DFT results

orthorhombic Fe₄PdPt₃ in Pmmm; r2SCAN; site moments (Pd): 0.38 μB
orthorhombic BaY₃Ru in Pmma; r2SCAN; site moments (Ba): 0.10 μB; site moments (Ru): -0.03 μB